[GGA-PBEsol] cubic gallium antimonide: unit cell volume (8 atoms) = 228.7 Å³